{"compound": "monoclinic Hf5Sn2Te3Se9", "space_group": "Cm", "method": "r2SCAN+rVV10", "cell volume V [Å³]": 1062, "number of formula units Z": 2}
{"compound": "cubic K2Pb2O3", "space_group": "I213", "method": "DFT (r2SCAN)", "volume of the conventional unit cell [Å³]": 602.3, "number of formula units Z": 4, "volume per atom [Å³]": 21.51}
{"compound": "monoclinic LiPd3Si2", "space_group": "P21/m", "method": "DFT (r2SCAN)", "cell volume V [Å³]": 162.8, "number of atoms in the cell": 12, "volume per atom [Å³]": 13.57}
{"compound": "orthorhombic MoCo2B3", "space_group": "Pmc21", "method": "DFT (PBE)", "volume of the conventional unit cell (Z = 2) [Å³]": 112.4, "volume per atom [Å³]": 9.370}
{"compound": "monoclinic GaScAlInN4", "space_group": "Cm", "method": "DFT (PBE)", "cell volume [Å³]": 171.1, "number of formula units Z": 2}
{"compound": "MgAl3B8", "space_group": "Pmmm", "method": "DFT (r2SCAN)", "unit cell volume [Å³]": 103.1, "number of formula units Z": 1, "volume per atom [Å³]": 8.589}
{"compound": "WRuIr2", "space_group": "Ama2", "method": "SevenNet-l3i5 (machine-learned potential)", "conventional cell volume (16 atoms) [Å³]": 235.3}
{"compound": "orthorhombic PbSnS2", "space_group": "Amm2", "method": "DFT (LDA)", "unit cell volume (Z = 2) [Å³]": 186.2}
{"compound": "rhombohedral PaPu6O12", "space_group": "R-3", "method": "r2SCAN+U", "unit cell volume (hexagonal axes, 57 atoms) [Å³]": 881.8, "volume per atom [Å³]": 15.47}
{"compound": "orthorhombic Zn3P2O8", "space_group": "Cmce", "method": "DFT (PBEsol)", "unit-cell volume [Å³]": 585.7, "number of formula units Z": 4}
{"compound": "LaSbS3", "space_group": "P21/c", "method": "r2SCAN+D4", "volume of the conventional unit cell (20 atoms) [Å³]": 565.0}
{"compound": "rhombohedral Sr3Mn2As2Te2", "space_group": "R-3m", "method": "DFT (r2SCAN)", "unit cell volume (hexagonal axes, 27 atoms) [Å³]": 793.0}
{"compound": "orthorhombic YSnGe", "space_group": "Cmcm", "method": "DFT (r2SCAN)", "conventional cell volume [Å³]": 286.4, "number of atoms in the cell": 12, "volume per atom [Å³]": 23.87}
{"compound": "tetragonal Au3In", "space_group": "P4/mmm", "method": "vdW-DF-cx", "cell volume [Å³]": 74.05, "number of formula units Z": 1}
{"compound": "LiClO4", "space_group": "Cmcm", "method": "DFT (r2SCAN)", "unit-cell volume [Å³]": 273.1, "number of atoms in the cell": 24}
{"compound": "W2Nb", "space_group": "I4/mmm", "method": "DFT (PBE)", "unit cell volume (Z = 2) [Å³]": 99.75, "volume per atom [Å³]": 16.62}
{"compound": "AcVO4", "space_group": "I41/amd", "method": "DFT (r2SCAN)", "unit cell volume (Z = 4) [Å³]": 392.2}
{"compound": "rhombohedral Fe8Al3", "space_group": "R-3m", "method": "DFT (r2SCAN)", "unit-cell volume (hexagonal axes) [Å³]": 803.9, "number of formula units Z": 6}
{"compound": "Y4BiTe3", "space_group": "Cmmm", "method": "PET-MAD-S 1.6 (machine-learned potential)", "unit cell volume (Z = 2) [Å³]": 477.3, "volume per atom [Å³]": 29.83}
{"compound": "orthorhombic ZrNbSi3Se", "space_group": "Cmcm", "method": "DFT (r2SCAN)", "cell volume V [Å³]": 409.7, "number of atoms in the cell": 24, "volume per atom [Å³]": 17.07}
{"compound": "zinc-blende GaP", "space_group": "F-43m", "method": "DFT (PBE)", "unit-cell volume [Å³]": 166.9, "number of formula units Z": 4, "volume per atom [Å³]": 20.86}
{"compound": "tetragonal Hf5TiFe4Ni2", "space_group": "I4/mmm", "method": "r2SCAN+rVV10", "volume of the unit cell [Å³]": 356.2, "number of formula units Z": 2}
{"compound": "Sr2TiSnO6", "space_group": "P4/mmm", "method": "DFT (r2SCAN)", "volume of the conventional unit cell (Z = 1) [Å³]": 127.2}
{"compound": "monoclinic Pb5Zr3Ti2O15", "space_group": "Cm", "method": "hybrid DFT (HSE06)", "volume of the conventional unit cell [Å³]": 689.5, "number of atoms in the cell": 50}